| compound | symmetry | system | functional | remark | result |
|---|---|---|---|---|---|
| H3O5LiS | Pna2_1 | holes | HSE06 with spin–orbit coupling | The holes are so heavy that they may hop rather than move in bands, which the calculation assumes | highest power factor over relaxation time (300 K) 7.6 ×10¹⁰ W/(m K² s); highest power factor over relaxation time (600 K) 8.1 ×10¹⁰ W/(m K² s); highest power factor over relaxation time (900 K) 6.8 ×10¹⁰ W/(m K² s) |
| SnCdSbAs | Cc | at 600 K | r2SCAN+rVV10 | - | frequency below which heat is carried (50%) 24 cm-1; frequency below which heat is carried (90%) 78 cm-1 |
| Mg5TeSe4 | P3m1 | - | r2SCAN+rVV10 | - | hole mass (in the ab plane) 0.70 m_e |
| Pd8Ge2Sb | C2/m | - | r2SCAN | - | states at Fermi level with spin-orbit coupling 0.40 per eV per atom |
| BaFeSi4O10 | P21212 | - | r2SCAN+U | - | electron mass (along a) 0.51 m_e; electron mass (along b) 0.53 m_e; electron mass (along c) 0.56 m_e |
| V-Cu-Au compound VCu3Au4 | Pmma | - | r2SCAN | - | nearest neighbours (Cu–Au) 2.69 Å; nearest neighbours (V–Au) 2.74 Å |
| Sr3FeN3 (strontium iron nitride) | P6_3/m | - | r2SCAN | - | density 4.52 g/cm³; cohesive energy 4.29 eV/atom; states at Fermi level 0.029 per eV per atom |
| Nb-Mn-Ru-Sn compound NbMnRuSn | F-43m | - | r2SCAN | - | plasma frequency 2.40 eV; rms Fermi velocity 2.62 ×10⁵ m/s; resistivity times mean free path 23.9 ×10⁻¹⁶ Ω m² |
| C-type Y2O3 | - | complex formed by an O interstitial and an O interstitial | PBE0 | O_i–O_i(-4) is lower with its parts further apart | transition level above valence band (-2/-4) 3.26 eV |
| amorphous Co0.64Fe0.26B0.1 | - | - | r2SCAN | a learned potential made the glass | density 8.279 g/cm³; mean coordination 12.41; mean bond length 2.480 Å; formation energy 0.048 eV/atom |
| HgAg2ICl3 | Cm | - | r2SCAN+rVV10 | - | hole mass (at 2° from c) 1.1 m_e; hole mass (along b) 2.8 m_e; hole mass (at 2° from the normal to the bc plane) 3.2 m_e |
| CoSi (cobalt silicide) | Immm | +1.12% shear strain between [010] and [001] | r2SCAN | - | density of states within about 0.2 eV of the Fermi level 0.513 states/eV per atom; mean Fermi velocity 3.119 10⁵ m/s; energy relative to the unstrained cell 0.643 meV/atom; shear stress 1.600 GPa |
| BaCaSn2O6 (barium calcium tin oxide) | Pmn2_1 | neutral Sn vacancy, 40-atom cell | r2SCAN | - | mean outward shift of the defect site's first shell of neighbours 0.174 Å; largest shift of a host atom 0.402 Å |
| Cr-Ir compound CrIr3 | Pm-3m | - | PBEsol+SOC | - | net moment 0.3 μB per atom |
| Cs2LiFeC6N6 | Fm-3m | - | r2SCAN | - | net moment 0.1 μB per atom |
| GaH2P3O10·2H2O | P2/c | - | r2SCAN+rVV10 | - | energy above hull 9 meV/atom; cohesive energy 4.65 eV/atom; density 2.69 g/cm³ |